At the r2SCAN level, Mg2Ir5InSi2 (P4/mbm) shows a field gradient Vzz (Mg) of 0.68 ×10²¹ V/m², a field gradient's asymmetry (Mg) of 0.87, a quadrupole coupling size (Mg) of 3.27 MHz, a highest NQR line (Mg) of 0.884 MHz, a field gradient Vzz (In) of 2.39 ×10²¹ V/m² and a field gradient's asymmetry (In) of 0.00.
According to r2SCAN, MoO3 (Pna21) has a field gradient Vzz (Mo) of -9.14 ×10²¹ V/m², a field gradient's asymmetry (Mo) of 0.71, a quadrupole coupling size (Mo) of 4.86 MHz and a highest NQR line (Mo) of 1.35 MHz.
According to r2SCAN, the sodium scandium tin oxide Na3Sc3SnO8 (R-3m, #166) has a field gradient Vzz (Na) of -0.77 ×10²¹ V/m², a field gradient's asymmetry (Na) of 0.68, a quadrupole coupling size (Na) of 1.93 MHz, a highest NQR line (Na) of 1.03 MHz, a field gradient Vzz (Sc) of 3.23 ×10²¹ V/m² and a field gradient's asymmetry (Sc) of 0.08.
At the r²SCAN+U+rVV10 level, RbNaMnCl6 (P312) shows a field gradient Vzz (Rb) of -2.35 ×10²¹ V/m², a field gradient's asymmetry (Rb) of 0.00, a quadrupole coupling size (Rb) of 7.59 MHz, a highest NQR line (Rb) of 3.80 MHz, a field gradient Vzz (Na) of 0.52 ×10²¹ V/m² and a field gradient's asymmetry (Na) of 0.00.
According to r2SCAN, the lithium cerium oxide Li4CeO4 (Cmcm, #63) has a field gradient Vzz (Ce) of 30.8 ×10²¹ V/m² and a field gradient's asymmetry (Ce) of 0.12.
According to r²SCAN+rVV10, the ruthenium gold antimonide RuAuSb6 (C2/m, #12) has a field gradient Vzz (Ru) of 2.23 ×10²¹ V/m², a field gradient's asymmetry (Ru) of 0.43, a quadrupole coupling size (Ru) of 24.8 MHz and a highest NQR line (Ru) of 7.19 MHz.
At the r2SCAN level, Ti3Nb2Rh2 (I4/mmm) shows a field gradient Vzz (Nb) of 5.77 ×10²¹ V/m², a field gradient's asymmetry (Nb) of 0.00, a quadrupole coupling size (Nb) of 44.7 MHz, a highest NQR line (Nb) of 7.44 MHz, a field gradient Vzz (Rh) of -6.81 ×10²¹ V/m² and a field gradient's asymmetry (Rh) of 0.00.
According to r2SCAN, Sc3NiAu2Zn3 intermetallic (P-62m, #189) has a field gradient Vzz (Sc) of -1.01 ×10²¹ V/m², a quadrupole coupling size (Sc) of 5.35 MHz, a highest NQR line (Sc) of 1.15 MHz, a field gradient Vzz (Zn) of 1.39 ×10²¹ V/m² and a field gradient's asymmetry (Zn) of 0.06.
At the r2SCAN level, the lithium palladium iridium fluoride LiPdIrF6 (P-31c, #163) shows a field gradient Vzz (Li) of -0.022 ×10²¹ V/m², a field gradient's asymmetry (Li) of 0.00, a quadrupole coupling size (Li) of 0.021 MHz, a highest NQR line (Li) of 0.011 MHz, a field gradient Vzz (F) of 15.2 ×10²¹ V/m² and a field gradient's asymmetry (F) of 0.59.
According to r²SCAN+rVV10, Rb4LaAc3S8 (R-3m) has a field gradient Vzz (La) of 5.58 ×10²¹ V/m², a field gradient's asymmetry (La) of 0.00, a quadrupole coupling size (La) of 27.8 MHz, a highest NQR line (La) of 5.95 MHz, a field gradient Vzz (Ac) of 15.6 ×10²¹ V/m² and a field gradient's asymmetry (Ac) of 0.18.
At the r2SCAN level, Ti2WAl intermetallic (P4/mmm, #123) shows a field gradient Vzz (Al) of -1.25 ×10²¹ V/m², a field gradient's asymmetry (Al) of 0.00, a quadrupole coupling size (Al) of 4.44 MHz and a highest NQR line (Al) of 1.33 MHz.
According to r²SCAN+rVV10, the lithium thallium titanium selenide Li3TlTiSe4 (P-43m, #215) has a field gradient Vzz (Se) of 1.28 ×10²¹ V/m² and a field gradient's asymmetry (Se) of 0.00.
According to r²SCAN+rVV10, CsInThBr6 (P-31c) has a field gradient Vzz (Cs) of 3.48 ×10²¹ V/m², a field gradient's asymmetry (Cs) of 0.00, a quadrupole coupling size (Cs) of 0.289 MHz, a highest NQR line (Cs) of 0.062 MHz, a field gradient Vzz (In) of 3.48 ×10²¹ V/m² and a field gradient's asymmetry (In) of 0.00.
According to r²SCAN+rVV10, C12H11N3OS (P-1, #2) has a field gradient Vzz (O) of -14.2 ×10²¹ V/m², a field gradient's asymmetry (O) of 0.38, a quadrupole coupling size (O) of 8.81 MHz, a highest NQR line (O) of 2.57 MHz, a field gradient Vzz (S) of 16.2 ×10²¹ V/m² and a field gradient's asymmetry (S) of 0.55.
At the r2SCAN level, Ru4GaAl3 intermetallic (Pmmm, #47) shows a field gradient Vzz (Ga) of 0.87 ×10²¹ V/m², a field gradient's asymmetry (Ga) of 0.30, a quadrupole coupling size (Ga) of 3.58 MHz and a highest NQR line (Ga) of 1.82 MHz.
According to r2SCAN, YNi2Ga3 intermetallic (P6/mmm, #191) has a field gradient Vzz (Ga) of -7.79 ×10²¹ V/m², a field gradient's asymmetry (Ga) of 0.20, a quadrupole coupling size (Ga) of 32.2 MHz and a highest NQR line (Ga) of 16.2 MHz.
According to r²SCAN+rVV10, C28H22Cl2N4O8Re2 (P-1) has a field gradient Vzz (Re) of 10.2 ×10²¹ V/m², a field gradient's asymmetry (Re) of 0.95, a quadrupole coupling size (Re) of 477 MHz, a highest NQR line (Re) of 127 MHz, a field gradient Vzz (Cl) of 13.6 ×10²¹ V/m² and a field gradient's asymmetry (Cl) of 0.06.
According to r²SCAN+rVV10, Fr3SiSe3 (C2/m, #12) has a field gradient Vzz (Si) of -2.19 ×10²¹ V/m² and a field gradient's asymmetry (Si) of 0.03.
According to r2SCAN, the lanthanum iridium platinum germanide La2IrPt3Ge4 (P-4m2, #115) has a field gradient Vzz (La) of 3.84 ×10²¹ V/m², a field gradient's asymmetry (La) of 0.37, a quadrupole coupling size (La) of 19.1 MHz and a highest NQR line (La) of 4.04 MHz.
According to r2SCAN, NbSnBi intermetallic (Fddd, #70) has a field gradient Vzz (Nb) of -6.99 ×10²¹ V/m², a field gradient's asymmetry (Nb) of 0.86, a quadrupole coupling size (Nb) of 54.1 MHz, a highest NQR line (Nb) of 8.45 MHz, a field gradient Vzz (Sn) of -26.8 ×10²¹ V/m² and a field gradient's asymmetry (Sn) of 0.47.
At the r2SCAN level, RhIr intermetallic (P4/mmm, #123) shows a field gradient Vzz (Rh) of -0.53 ×10²¹ V/m² and a field gradient's asymmetry (Rh) of 0.00.
At the r²SCAN+U level, Fe6Mn2CaSr7O24 (Amm2, #38) shows a field gradient Vzz (Ca) of -0.75 ×10²¹ V/m², a field gradient's asymmetry (Ca) of 0.87, a quadrupole coupling size (Ca) of 0.742 MHz, a highest NQR line (Ca) of 0.146 MHz, a field gradient Vzz (Mn) of 1.21 ×10²¹ V/m² and a field gradient's asymmetry (Mn) of 0.04.
At the r2SCAN level, the magnesium hafnium nitride MgHf5N6 (C2/m, #12) shows a field gradient Vzz (Mg) of -0.15 ×10²¹ V/m², a field gradient's asymmetry (Mg) of 0.21, a quadrupole coupling size (Mg) of 0.738 MHz and a highest NQR line (Mg) of 0.220 MHz.
At the r2SCAN level, CaY2MgAu4 intermetallic (R-3m, #166) shows a field gradient Vzz (Mg) of -0.02 ×10²¹ V/m².
At the r2SCAN level, C15 Fe2Yb shows a field gradient Vzz (Fe) of -4.09 ×10²¹ V/m² and a field gradient's asymmetry (Fe) of 0.07.
According to r2SCAN, BaIr2Sn4 intermetallic (Pnma, #62) has a field gradient Vzz (Ba) of 6.14 ×10²¹ V/m², a field gradient's asymmetry (Ba) of 0.48, a quadrupole coupling size (Ba) of 35.0 MHz and a highest NQR line (Ba) of 18.2 MHz.
At the r2SCAN level, natrite (Na2CO3) shows a field gradient Vzz (C) of 3.14 ×10²¹ V/m² and a field gradient's asymmetry (C) of 0.02.
According to r2SCAN, WFeRh2 intermetallic (I4/mmm, #139) has a field gradient Vzz (W) of -0.45 ×10²¹ V/m², a field gradient's asymmetry (W) of 0.00, a field gradient Vzz (Fe) of 3.09 ×10²¹ V/m², a field gradient's asymmetry (Fe) of 0.00, a field gradient Vzz (Rh) of 1.53 ×10²¹ V/m² and a field gradient's asymmetry (Rh) of 0.00.
At the r²SCAN+rVV10 level, the potassium aluminum phosphide K6AlP3 (P21/m, #11) shows a field gradient Vzz (Al) of 5.33 ×10²¹ V/m², a field gradient's asymmetry (Al) of 0.17, a quadrupole coupling size (Al) of 18.9 MHz and a highest NQR line (Al) of 5.64 MHz.
According to r2SCAN, the titanium tin antimonide Ti6SnSb (Pm-3, #200) has a field gradient Vzz (Ti) of 1.26 ×10²¹ V/m², a field gradient's asymmetry (Ti) of 0.63, a quadrupole coupling size (Ti) of 7.52 MHz, a highest NQR line (Ti) of 1.54 MHz, a field gradient Vzz (Sn) of 0.00 ×10²¹ V/m² and a field gradient Vzz (Sb) of 0.00 ×10²¹ V/m².
At the r2SCAN level, Y3AgSiSe7 (P63) shows a field gradient Vzz (Ag) of 16.4 ×10²¹ V/m², a field gradient's asymmetry (Ag) of 0.00, a field gradient Vzz (Y) of -4.65 ×10²¹ V/m², a field gradient's asymmetry (Y) of 0.39, a field gradient Vzz (Si) of -0.88 ×10²¹ V/m² and a field gradient's asymmetry (Si) of 0.00.
At the r2SCAN level, BaAgAuSn2 (I-4m2) shows a field gradient Vzz (Sn) of 9.87 ×10²¹ V/m² and a field gradient's asymmetry (Sn) of 0.58.